Calculated properties

At the r2SCAN meta-GGA level, Sr3RhO5 (space group Pcca) (remark: the magnetic order is undecided) shows a magnetic moment per atom of 0.11 μB/atom.

At the r2SCAN meta-GGA level, Zn2TaTi3 (space group Pmmm) shows a magnetic moment per atom of 0.00 μB/atom.

According to r2SCAN meta-GGA, IrFeV2 (space group P-3c1) has a magnetic moment per atom of 0.00 μB/atom.

At the r2SCAN meta-GGA level, Al2Cu4MnTi (space group P4/mmm) shows a magnetic moment per atom of 0.51 μB/atom.

At the HSE06+D3 level, ZrSe2 (space group P-3m1) shows a magnetic moment per atom of 0.00 μB/atom.

At the r2SCAN meta-GGA level, AgMgGaTe3 (space group Cm) shows a magnetic moment per atom of 0.00 μB/atom.

At the r²SCAN+U level, Na2ZnU2(C2O4)6·4H2O (space group P-1) shows a magnetic moment per atom of 0.00 μB/atom.

At the r2SCAN meta-GGA level, CoHf4Si (space group I422) shows a magnetic moment per atom of 0.00 μB/atom.

According to r2SCAN meta-GGA, Co3K2S4 (space group Fddd) has a magnetic moment per atom of 0.00 μB/atom.

According to r2SCAN meta-GGA, Ga3Ti10Sb3 (space group P-62m) has a magnetic moment per atom of 0.00 μB/atom.

According to r2SCAN meta-GGA, gamma-C2S has a magnetic moment per atom of 0.00 μB/atom.

At the r²SCAN+rVV10 level, CdCu2Cs3Cl9 (space group P-3m1) shows a magnetic moment per atom of 0.00 μB/atom.

At the DFT (PBEsol) level, Fe4CoNi2 (space group Fmm2) (+1% biaxial strain in the (001) plane) shows a magnetic moment per atom of 1.84 μB/atom.

According to r²SCAN+rVV10, Rb2UAs2Se6 (space group C2/m) has a magnetic moment per atom of 0.00 μB/atom.

At the r2SCAN meta-GGA level, Al5Mn24 (space group I-43m) shows a magnetic moment per atom of 0.00 μB/atom.

At the r²SCAN+rVV10 level, MgAu3Mn (space group P21/m) (constrained to the MnAu3Al lattice) shows a magnetic moment per atom of 0.85 μB/atom.